Simulation summary

According to SevenNet-0 (machine-learned potential), calcium-ferrite-type CaGa<sub>2</sub>O<sub>4</sub> in Pnma has a unit cell volume of 299.2 Å³ and a number of formula units Z of 4.

At the DFT-r2SCAN level, Sc3PtGa2AlGe2 in Amm2 shows a unit cell volume of 313.9 Å³ and a number of atoms in the cell of 18.

According to DFT-HSE06, Rh<sub>3</sub>Cd<sub>2</sub>In in P4/mmm has a unit cell volume of 97.64 Å³ and a number of formula units Z of 1.

At the MACE-MPA-0 (machine-learned potential) level, PbSi<sub>2</sub> in P3m1 shows a unit cell volume (Z = 4) of 322.4 Å³ and a volume per atom of 26.86 Å³.

According to EAM (force field), Ni<sub>2</sub>Au in Fd-3m has a unit cell volume (Z = 8) of 312.4 Å³.

At the r²SCAN+U level, ScCrF<sub>5</sub> in C2/c shows a unit cell volume of 414.4 Å³ and a number of atoms in the cell of 28.

According to DFT (LDA), Pb<sub>3</sub>CGe<sub>2</sub> in I-4m2 has a unit cell volume (Z = 2) of 311.5 Å³ and a volume per atom of 25.96 Å³.

At the DFT-r2SCAN level, ScAuAl in Pnma shows a unit cell volume of 221.6 Å³ and a number of formula units Z of 4.

According to DFT-PBEsol, chalcopyrite zinc tin phosphide in I-42d has a unit cell volume of 356.8 Å³, a number of atoms in the cell of 16 and a volume per atom of 22.30 Å³.

At the r²SCAN+rVV10 level, CsPt<sub>2</sub>Te<sub>3</sub> in R-3m shows a unit cell volume (hexagonal axes) of 1169 Å³ and a number of formula units Z of 6.

According to DFT-PBEsol, SnSi<sub>4</sub>GeN<sub>8</sub> in Pm has a unit cell volume of 163.7 Å³ and a number of atoms in the cell of 14.

According to r²SCAN+rVV10, PbGa<sub>4</sub>O<sub>8</sub> in C2/m has a unit cell volume of 307.1 Å³ and a number of formula units Z of 2.